intermetallic HfIr4Zn2Sn (P4/mmm) | r²SCAN | mean atoms-in-molecules (AIM) basin volume for Hf: 11.4 Å^3 | mean atoms-in-molecules (AIM) basin volume for Ir: 19.2 Å^3 | mean atoms-in-molecules (AIM) basin volume for Zn: 10.5 Å^3 | mean atoms-in-molecules (AIM) basin volume for Sn: 13.5 Å^3
beta-FeB (Pnma) | r²SCAN | mean atoms-in-molecules (AIM) basin volume for Fe: 8.9 Å^3 | mean atoms-in-molecules (AIM) basin volume for B: 7.4 Å^3
intermetallic Fe6NiPd5 (Immm) | r²SCAN | mean atoms-in-molecules (AIM) basin volume for Fe: 11.1 Å^3 | mean atoms-in-molecules (AIM) basin volume for Ni: 12.2 Å^3 | mean atoms-in-molecules (AIM) basin volume for Pd: 16.1 Å^3
potassium cadmium actinium bromide (KCdAcBr6) (P-31c) | r2SCAN+rVV10 | mean atoms-in-molecules (AIM) basin volume for K: 22.1 Å^3 | mean atoms-in-molecules (AIM) basin volume for Cd: 17.0 Å^3 | mean atoms-in-molecules (AIM) basin volume for Ac: 25.8 Å^3 | mean atoms-in-molecules (AIM) basin volume for Br: 43.0 Å^3
intermetallic BaRh2Sn (Pmmn) | r²SCAN | mean atoms-in-molecules (AIM) basin volume for Ba: 28.1 Å^3 | mean atoms-in-molecules (AIM) basin volume for Rh: 23.4 Å^3 | mean atoms-in-molecules (AIM) basin volume for Sn: 23.9 Å^3
barium copper silicide (BaCu3Si) (P4/nmm) | r²SCAN | mean atoms-in-molecules (AIM) basin volume for Ba: 24.6 Å^3 | mean atoms-in-molecules (AIM) basin volume for Cu: 17.1 Å^3 | mean atoms-in-molecules (AIM) basin volume for Si: 19.3 Å^3
Rb2AgBiCl6 (rubidium silver bismuth chloride) (I4/m) | r2SCAN+rVV10 | mean atoms-in-molecules (AIM) basin volume for Rb: 29.7 Å^3 | mean atoms-in-molecules (AIM) basin volume for Ag: 18.5 Å^3 | mean atoms-in-molecules (AIM) basin volume for Bi: 20.0 Å^3 | mean atoms-in-molecules (AIM) basin volume for Cl: 32.5 Å^3
intermetallic CoNi (P4/nmm) | r²SCAN | mean atoms-in-molecules (AIM) basin volume for Co: 10.5 Å^3 | mean atoms-in-molecules (AIM) basin volume for Ni: 10.8 Å^3
C22H24CdCl2N8O2S2 (P-1) | r2SCAN+rVV10 | mean atoms-in-molecules (AIM) basin volume for Cl: 32.3 Å^3
manganese platinum silicide (MnPtSi) (Pnma) | r²SCAN | mean atoms-in-molecules (AIM) basin volume for Mn: 11.2 Å^3 | mean atoms-in-molecules (AIM) basin volume for Pt: 21.1 Å^3 | mean atoms-in-molecules (AIM) basin volume for Si: 11.2 Å^3
lanthanum thorium nitride (La3ThN4) (Cmmm) | r²SCAN | mean atoms-in-molecules (AIM) basin volume for La: 20.2 Å^3 | mean atoms-in-molecules (AIM) basin volume for Th: 19.9 Å^3 | mean atoms-in-molecules (AIM) basin volume for N: 16.3 Å^3
cesium lanthanum uranium sulfide (Cs2La2US6) (C2/m) | r2SCAN+rVV10 | mean atoms-in-molecules (AIM) basin volume for Cs: 38.8 Å^3 | mean atoms-in-molecules (AIM) basin volume for La: 21.6 Å^3 | mean atoms-in-molecules (AIM) basin volume for U: 20.0 Å^3 | mean atoms-in-molecules (AIM) basin volume for S: 35.0 Å^3
Bi4(BO3)4(O2) (P-1) | r²SCAN | mean atoms-in-molecules (AIM) basin volume for Bi: 20.4 Å^3 | mean atoms-in-molecules (AIM) basin volume for B: 1.6 Å^3 | mean atoms-in-molecules (AIM) basin volume for O: 15.8 Å^3
strontium indium selenide (SrIn2Se4) (Cccm) | r2SCAN+rVV10 | mean atoms-in-molecules (AIM) basin volume for Sr: 20.1 Å^3 | mean atoms-in-molecules (AIM) basin volume for In: 19.3 Å^3 | mean atoms-in-molecules (AIM) basin volume for Se: 35.2 Å^3
CsRb4CuO2Se (P4/mmm) | r2SCAN+rVV10 | mean atoms-in-molecules (AIM) basin volume for Cs: 34.2 Å^3 | mean atoms-in-molecules (AIM) basin volume for Rb: 29.3 Å^3 | mean atoms-in-molecules (AIM) basin volume for Cu: 30.0 Å^3 | mean atoms-in-molecules (AIM) basin volume for O: 17.2 Å^3 | mean atoms-in-molecules (AIM) basin volume for Se: 51.0 Å^3
Sr2CaPd6PtB2 (R-3m) | r²SCAN | mean atoms-in-molecules (AIM) basin volume for Sr: 18.1 Å^3 | mean atoms-in-molecules (AIM) basin volume for Ca: 12.9 Å^3 | mean atoms-in-molecules (AIM) basin volume for Pd: 19.4 Å^3 | mean atoms-in-molecules (AIM) basin volume for Pt: 25.8 Å^3 | mean atoms-in-molecules (AIM) basin volume for B: 7.4 Å^3
cadmium indium chloride (Cd3In4Cl10) (I4/mmm) | r2SCAN+rVV10 | mean atoms-in-molecules (AIM) basin volume for Cd: 14.9 Å^3 | mean atoms-in-molecules (AIM) basin volume for In: 32.4 Å^3 | mean atoms-in-molecules (AIM) basin volume for Cl: 29.8 Å^3
ScTiSbO6 (P-31c) | r²SCAN | mean atoms-in-molecules (AIM) basin volume for Sc: 8.8 Å^3 | mean atoms-in-molecules (AIM) basin volume for Ti: 6.8 Å^3 | mean atoms-in-molecules (AIM) basin volume for Sb: 8.8 Å^3 | mean atoms-in-molecules (AIM) basin volume for O: 13.1 Å^3
Sr10Nb5O14N5 (C2/m) | r²SCAN | mean atoms-in-molecules (AIM) basin volume for Sr: 17.2 Å^3 | mean atoms-in-molecules (AIM) basin volume for Nb: 10.6 Å^3 | mean atoms-in-molecules (AIM) basin volume for O: 15.6 Å^3 | mean atoms-in-molecules (AIM) basin volume for N: 14.0 Å^3
TlCaBrCl2 (Cmcm) | r2SCAN+rVV10 | mean atoms-in-molecules (AIM) basin volume for Tl: 30.3 Å^3 | mean atoms-in-molecules (AIM) basin volume for Ca: 13.2 Å^3 | mean atoms-in-molecules (AIM) basin volume for Br: 36.9 Å^3 | mean atoms-in-molecules (AIM) basin volume for Cl: 31.8 Å^3
TaV(PO4)3 (R3c) | r2SCAN+U | mean atoms-in-molecules (AIM) basin volume for Ta: 8.8 Å^3 | mean atoms-in-molecules (AIM) basin volume for V: 6.7 Å^3 | mean atoms-in-molecules (AIM) basin volume for P: 2.8 Å^3 | mean atoms-in-molecules (AIM) basin volume for O: 16.1 Å^3
intermetallic MoNi12Cu3 (P4/mmm) | r²SCAN | mean atoms-in-molecules (AIM) basin volume for Mo: 12.5 Å^3 | mean atoms-in-molecules (AIM) basin volume for Ni: 10.9 Å^3 | mean atoms-in-molecules (AIM) basin volume for Cu: 10.6 Å^3
Hf (hafnium metal) (R-3m) | r²SCAN | mean atoms-in-molecules (AIM) basin volume for Hf: 22.4 Å^3
Ce4N2Te2Se (C2/m) | r2SCAN+rVV10 | mean atoms-in-molecules (AIM) basin volume for Ce: 21.2 Å^3 | mean atoms-in-molecules (AIM) basin volume for N: 15.6 Å^3 | mean atoms-in-molecules (AIM) basin volume for Te: 42.4 Å^3 | mean atoms-in-molecules (AIM) basin volume for Se: 30.2 Å^3
Na2Pd3S4 (Fddd) | r²SCAN | mean atoms-in-molecules (AIM) basin volume for Na: 10.9 Å^3 | mean atoms-in-molecules (AIM) basin volume for Pd: 20.5 Å^3 | mean atoms-in-molecules (AIM) basin volume for S: 25.7 Å^3
intermetallic Zr3Pd12Al (P4/mmm) | r²SCAN | mean atoms-in-molecules (AIM) basin volume for Zr: 12.4 Å^3 | mean atoms-in-molecules (AIM) basin volume for Pd: 17.0 Å^3 | mean atoms-in-molecules (AIM) basin volume for Al: 8.2 Å^3
rubidium chromium oxide (RbCr3O5) (C2/m) | r2SCAN+U | mean atoms-in-molecules (AIM) basin volume for Rb: 21.2 Å^3 | mean atoms-in-molecules (AIM) basin volume for Cr: 7.8 Å^3 | mean atoms-in-molecules (AIM) basin volume for O: 12.1 Å^3
GdAu2Si2 (I4/mmm) | r²SCAN | mean atoms-in-molecules (AIM) basin volume for Gd: 17.7 Å^3 | mean atoms-in-molecules (AIM) basin volume for Au: 21.7 Å^3 | mean atoms-in-molecules (AIM) basin volume for Si: 15.8 Å^3
ordered MgIn0.5Al0.5 (R-3m) | r²SCAN | mean atoms-in-molecules (AIM) basin volume for Mg: 8.0 Å^3 | mean atoms-in-molecules (AIM) basin volume for In: 34.9 Å^3 | mean atoms-in-molecules (AIM) basin volume for Al: 34.4 Å^3
KTcBrCl6 (C2) | r2SCAN+rVV10 | mean atoms-in-molecules (AIM) basin volume for K: 22.9 Å^3 | mean atoms-in-molecules (AIM) basin volume for Tc: 12.6 Å^3 | mean atoms-in-molecules (AIM) basin volume for Br: 33.9 Å^3 | mean atoms-in-molecules (AIM) basin volume for Cl: 30.6 Å^3
palladium platinum germanide (Pd3PtGe4) (Pm) | r²SCAN | mean atoms-in-molecules (AIM) basin volume for Pd: 16.9 Å^3 | mean atoms-in-molecules (AIM) basin volume for Pt: 19.6 Å^3 | mean atoms-in-molecules (AIM) basin volume for Ge: 14.9 Å^3
potassium rhodium iridium sulfide (K4RhIr3S8) (R-3m) | r²SCAN | mean atoms-in-molecules (AIM) basin volume for K: 19.5 Å^3 | mean atoms-in-molecules (AIM) basin volume for Rh: 15.2 Å^3 | mean atoms-in-molecules (AIM) basin volume for Ir: 17.0 Å^3 | mean atoms-in-molecules (AIM) basin volume for S: 21.9 Å^3